Rb3Li2GaMo4O16 (space group I-42d, #122) by DFT-r2SCAN → average frequency weighted by the Rb partial VDOS 69 cm⁻¹, average frequency weighted by the Li partial VDOS 419 cm⁻¹, average frequency weighted by the Ga partial VDOS 249 cm⁻¹, average frequency weighted by the Mo partial VDOS 285 cm⁻¹, average frequency weighted by the O partial VDOS 430 cm⁻¹
MgCo2Cl6 (space group C2/m) by r2SCAN+U+rVV10 → volume per atom 23.7 Å³ per atom
Co3Rh3Pt2 (space group Pmmm, #47) by DFT-r2SCAN → plasma frequency 5.46 eV, root mean square (RMS) electron velocity on the Fermi surface 4.21 ×10⁵ m/s, ρλ 7.80 ×10⁻¹⁶ Ω m², min. plasma freq. 5.04 eV, ω_p,max 5.89 eV, ρ_0λ along the best axis 6.93 ×10⁻¹⁶ Ω m²
Rb3CrCl6 (space group R-3c, #167) by r2SCAN+U+rVV10 → shortest Cr–Cl bond length 2.38 Å, shortest Rb–Cl bond length 3.25 Å